DFT results

When BaCaHf2O6 (space group P4/mmm) is calculated with GGA-PBEsol, the unit cell volume (10 atoms) is 138.6 Å³.
When KTlCu2Cl4 (space group I222) is calculated with r²SCAN, the cell volume is 423.7 Å³ and the number of formula units Z is 2.
When hexagonal cesium magnesium chloride is calculated with r²SCAN, the cell volume (10 atoms) is 284.8 Å³.
We ran r2SCAN+D4 on D023 zirconium trialuminide and found that its unit-cell volume is 273.4 Å³, its number of formula units Z is 4 and its volume per atom is 17.09 Å³.
We ran r²SCAN on L21 Co2VAl and found that its unit cell volume is 187.2 Å³ and its number of formula units Z is 4.
We ran r²SCAN on CsLiZn2H6 (space group C2/c) and found that its unit cell volume is 668.0 Å³ and its number of formula units Z is 4.
We ran r²SCAN on CuCo3Ru4O12 (space group Im-3) and found that its volume of the unit cell (40 atoms) is 402.0 Å³.
When WIr2Co (space group Ama2) is calculated with HSEsol+SOC, the unit cell volume is 210.2 Å³, the number of atoms in the cell is 16 and the volume per atom is 13.14 Å³.
When SrCuScS3 (space group Cmcm) is calculated with r²SCAN, the unit cell volume (24 atoms) is 481.7 Å³ and the volume per atom is 20.07 Å³.
We ran r²SCAN on NdIr2B2 (space group Fddd) and found that its cell volume is 600.8 Å³ and its number of atoms in the cell is 40.
When YPb2 (space group I41/amd) is calculated with GGA-PBEsol, the volume of the conventional unit cell is 362.5 Å³, the number of formula units Z is 4 and the volume per atom is 30.21 Å³.
When CsSrSbBr6 (space group P312) is calculated with r2SCAN+rVV10, the unit-cell volume is 377.6 Å³, the number of formula units Z is 1 and the volume per atom is 41.96 Å³.
We ran EAM (force field) on Fe2Co5Ni (space group I4/mmm) and found that its conventional cell volume (Z = 2) is 179.8 Å³.
When LaCd2Si2 (space group I4/mmm) is calculated with r²SCAN, the cell volume is 219.0 Å³, the number of formula units Z is 2 and the volume per atom is 21.90 Å³.
When Bi2MgSnS5 (space group P3m1) is calculated with r²SCAN, the volume of the unit cell is 221.9 Å³ and the number of formula units Z is 1.
We ran r²SCAN on erbium selenite (Er2(SeO3)3) (space group P-1) and found that its unit cell volume (28 atoms) is 417.5 Å³.
When β-NbRu is calculated with PET-OMat-S (machine-learned potential), the volume of the unit cell is 32.12 Å³ and the number of formula units Z is 1.
When Bi5S7 (space group C2/m) is calculated with r²SCAN, the volume of the conventional unit cell is 634.1 Å³, the number of atoms in the cell is 24 and the volume per atom is 26.42 Å³.
We ran r2SCAN+rVV10 on NbSi2C3 (space group P3m1) and found that its conventional cell volume is 65.34 Å³ and its number of atoms in the cell is 6.
When Al3B (space group P-3m1) is calculated with r²SCAN, the unit cell volume is 434.2 Å³ and the number of atoms in the cell is 32.
When SrAu2Al3 (space group P6/mmm) is calculated with r²SCAN, the volume of the unit cell (6 atoms) is 119.6 Å³.
We ran PET-OMat-S (machine-learned potential) on rock-salt lithium chloride and found that its cell volume V (8 atoms) is 136.0 Å³.
When U2NpPuS4 (space group P-1) is calculated with r²SCAN, the unit cell volume is 177.0 Å³ and the number of formula units Z is 1.
When TiNb3Cu2 (space group P4mm) is calculated with r²SCAN, the unit cell volume is 94.74 Å³ and the number of formula units Z is 1.
When Y2ZnAl (space group Immm) is calculated with SG4, the unit cell volume (Z = 2) is 179.8 Å³.
We ran PET-MAD-S 1.6 (machine-learned potential) on In5AlP4As2 (space group P3m1) and found that its unit cell volume is 310.9 Å³ and its number of atoms in the cell is 12.
When CaSnSe2 (space group R-3m) is calculated with r2SCAN+rVV10, the volume of the unit cell (hexagonal axes, Z = 3) is 321.4 Å³.
We ran GGA-PBE on Cd4Zn3S7 (space group Imm2) and found that its unit cell volume is 655.2 Å³ and its number of atoms in the cell is 28.
When Zr6RuRh (space group I4/mmm) is calculated with GGA-PBEsol, the conventional cell volume (16 atoms) is 311.2 Å³.
When SrCaRhAgN (space group Pmmm) is calculated with DFT-LDA, the cell volume V is 96.48 Å³ and the number of formula units Z is 1.
We ran r²SCAN on Na4ZnCdS4 (space group I222) and found that its unit cell volume is 446.4 Å³ and its number of formula units Z is 2.
When VSe5 (space group C2/m) is calculated with r2SCAN+rVV10, the unit cell volume is 580.3 Å³, the number of atoms in the cell is 24 and the volume per atom is 24.18 Å³.